Calculations on YAuIn<sub>2</sub> (#63) with DFT (r2SCAN) yield a unit cell volume (16 atoms) of 366.2 Å³.

With hybrid DFT (HSE06), we obtain for BaSr<sub>2</sub>HfSn<sub>2</sub>O<sub>9</sub> (#156) a volume of the conventional unit cell of 206.3 Å³ and a number of formula units Z of 1.